Calculated properties

[r2SCAN with HSE06 band edges] RbTmO2 in #166, v_Tm, in the growth limit that most favours this defect: ΔEf(q = +1) with the Fermi energy at the VBM = 4.39 eV, ΔEf(q = 0) with the Fermi energy at the VBM = 5.34 eV, ΔEf(q = -1) with the Fermi energy at the VBM = 6.85 eV, ΔEf(q = -2) with the Fermi energy at the VBM = 7.18 eV, ΔEf(q = -3) with the Fermi energy at the VBM = 9.26 eV
[DFT-r2SCAN] GaSi3C3N in #6: Si–N nearest-neighbor distance = 1.79 Å, Si–C nearest-neighbor distance = 1.86 Å, Ga–N nearest-neighbor distance = 1.99 Å
[DFT-r2SCAN] Y6CP2Te3 in C2/m: interband ε2 at 3 eV = 7.7, interband ε2 at 5 eV = 9.7
[DFT-PBEsol] In4GaP5 in #82, ε = -4.5% along [100], all other strain components zero: strain energy per atom = 17.50 meV atom⁻¹, uniaxial normal stress (compression negative) = -5.248 GPa